Formula, Symmetry, Method, Remark, Formation energy [eV per atom]
triclinic F7 Ir1 Pb1, "P-1, no. 2", r²SCAN+rVV10, -, -2.03
orthorhombic Os1 Si3 Th2, "Fmmm, no. 69", r²SCAN, -, -0.80
tetragonal Pd8 Sn1, "I4/mmm, no. 139", r²SCAN, -, -0.24
BSe, Fm-3m, LDA, doubtful: it includes the strain energy of another functional's geometry, 0.86
Ni2Zr3Ge4, C2/m, HSE06, doubtful: it includes the strain energy of another functional's geometry, -0.76
orthorhombic Cd1 In1 Sc1 Se3, "Cmcm, no. 63", AM05, -, -0.87
monoclinic Bi1 Ga1 O6 Sr3, "P21/c, no. 14", r²SCAN, -, -2.48
La3Ag6In5, Immm, r²SCAN, -, -0.42
Fe2CoNiPd4P4, I-42m, optB88-vdW, -, -0.54
tetragonal Sn1 Te4 Zn2, "I-4, no. 82", SevenNet-l3i5+D3(BJ) (machine-learned potential), -, -0.28
orthorhombic Ga2 Sn1 Tc1, "Cmce, no. 64", r²SCAN+rVV10, -, 0.04
AgMg2AlS4, I-42m, HSE06, -, -1.25